According to r²SCAN with HSE06 band edges, Si on Al's site in SrAl4O7 (space group C2/c) (site 8f at 0.17 0.09 0.79, in the growth that favours it most) (remark: further charges may be stable) has a formation energy with Fermi level at valence band top (charge +1) of -3.18 eV and a formation energy with Fermi level at valence band top (charge -1) of 7.52 eV. At the BEEF-vdW level, a neutral Se vacancy (site 3 of 3) in HgZn5Se3Te3 (space group P3m1) (36-atom cell, from the pure elements) (remark: doubtful: it includes the strain energy of another functional's geometry) shows a formation energy of 0.98 eV. At the r²SCAN with HSE06 band edges level, Al on Ge's site in Cu2CdGeTeS3 (space group Cm) shows a transition level above valence band (0/-1) of 0.05 eV and a transition level below conduction band (0/-1) of 1.15 eV. According to DFT-HSE06, Sr3CaO4 (space group Pm-3m) has a volume of 16.4 Å³/atom.